Mn2Te3 [P63/mcm]; DFT-r2SCAN; site-resolved magnetic moment (Mn) 4.13 Bohr magnetons; site-resolved magnetic moment (Te) -0.14 Bohr magnetons
EuCd2As2 [P-3m1]; r2SCAN+rVV10; site-resolved magnetic moment (Eu) 6.85 Bohr magnetons
K2Ce2HfS6 [C2/m]; r2SCAN+rVV10; site-resolved magnetic moment (Ce) 0.99 Bohr magnetons
RbSrMnCl5 [C2/c]; r2SCAN+U+rVV10; site-resolved magnetic moment (Mn) 4.35 Bohr magnetons
CuCoCrF6 [P-31c]; r2SCAN+U; site-resolved magnetic moment (Cu) -0.06 Bohr magnetons; site-resolved magnetic moment (Co) 2.64 Bohr magnetons; site-resolved magnetic moment (Cr) 2.49 Bohr magnetons; site-resolved magnetic moment (F) 0.04 Bohr magnetons
Rb3AgCd2F9 [P-3m1]; DFT-r2SCAN; site-resolved magnetic moment (Ag) 0.54 Bohr magnetons
Cs3Ac3PaS8 [R-3m]; r2SCAN+rVV10; site-resolved magnetic moment (Pa) 0.92 Bohr magnetons
YHf2Fe9 [R-3m]; DFT-r2SCAN; site-resolved magnetic moment (Y) -0.34 Bohr magnetons; site-resolved magnetic moment (Hf) -0.64 Bohr magnetons
C16H12CoN2O6 [P21/c]; r2SCAN+rVV10; site-resolved magnetic moment (Co) 2.57 Bohr magnetons
CrMnFe6 [R-3m]; DFT-r2SCAN; site-resolved magnetic moment (Cr) -2.52 Bohr magnetons; site-resolved magnetic moment (Mn) 3.25 Bohr magnetons
vanadium dioxide [Pca21]; r2SCAN+U; site-resolved magnetic moment (V) 0.84 Bohr magnetons
CsCdNpTe3 [Cmcm]; r2SCAN+rVV10; site-resolved magnetic moment (Np) 3.86 Bohr magnetons
Ba3Ti2TaO9 [P-3m1]; r2SCAN+U; site-resolved magnetic moment (Ti) 0.35 Bohr magnetons; site-resolved magnetic moment (Ta) 0.05 Bohr magnetons
Mg6CoGa2 [Imm2]; DFT-r2SCAN; site-resolved magnetic moment (Co) 1.40 Bohr magnetons
Y3Sc2Sb3 [P63/mcm]; r2SCAN+rVV10; site-resolved magnetic moment (Y) 0.06 Bohr magnetons; site-resolved magnetic moment (Sc) 0.41 Bohr magnetons
CsPuSeS [R3m]; r2SCAN+rVV10; site-resolved magnetic moment (Pu) 4.77 Bohr magnetons; site-resolved magnetic moment (Se) -0.07 Bohr magnetons; site-resolved magnetic moment (S) -0.06 Bohr magnetons
NiCr11S16 [C2/m]; DFT-r2SCAN; site-resolved magnetic moment (Ni) -1.28 Bohr magnetons
Ra2CoB6O12 [R-3]; r2SCAN+U; site-resolved magnetic moment (Co) 2.68 Bohr magnetons
La2Co5B4 [C2/m]; DFT-r2SCAN; site-resolved magnetic moment (La) -0.11 Bohr magnetons
gamma′-TiCo3; DFT-r2SCAN; site-resolved magnetic moment (Ti) -0.64 Bohr magnetons; site-resolved magnetic moment (Co) 1.33 Bohr magnetons
VWCr2 [Fm-3m]; DFT-r2SCAN; site-resolved magnetic moment (V) -1.03 Bohr magnetons; site-resolved magnetic moment (W) -0.39 Bohr magnetons; site-resolved magnetic moment (Cr) 1.13 Bohr magnetons
CeGdCu2O2S2 [P4mm]; DFT-r2SCAN; site-resolved magnetic moment (Ce) -0.91 Bohr magnetons; site-resolved magnetic moment (Gd) 6.84 Bohr magnetons
ScFeP [Pnma]; DFT-r2SCAN; site-resolved magnetic moment (Sc) -0.21 Bohr magnetons; site-resolved magnetic moment (Fe) 2.44 Bohr magnetons
Mn5V(PO4)6 [P1]; r2SCAN+U; site-resolved magnetic moment (V) -0.83 Bohr magnetons